| crystal | symmetry | theory | result |
|---|---|---|---|
| NaAgO | F-43m | MACE-MPA-0 (machine-learned potential) | cell volume 188.6 Å³; number of formula units Z 4; volume per atom 15.71 Å³ |
| LuLi₃Ag₂ | C2/m | SOGGA | cell volume (Z = 2) 220.8 Å³ |
| TaWCoAl₆ | P2 | PBEsol | cell volume 133.8 Å³; number of formula units Z 1 |
| ScTa₅ | Cmmm | r2SCAN | cell volume (Z = 2) 224.6 Å³ |